Computed values

Compound & Symmetry & Method & Remark & Result \\
\hline
Ti$_5$Mo & P$\bar{1}$, No. 2 & DFT (PBEsol) & - & unit cell volume 97.46 Å³; number of atoms in the cell 6 \\
RbBeP & P4/nmm, No. 129 & r2SCAN+rVV10 & - & unit cell volume (Z = 2) 125.8 Å³; volume per atom 20.96 Å³ \\
Sn$_4$SiGe$_5$ & Imm2, No. 44 & GFN1-xTB (tight binding) & - & unit cell volume 541.6 Å³; number of atoms in the cell 20; volume per atom 27.08 Å³ \\
Cu$_2$CoGeTe$_4$ & I$\bar{4}$2m, No. 121 & r2SCAN meta-GGA & not the ground state & unit cell volume (16 atoms) 424.1 Å³; volume per atom 26.50 Å³ \\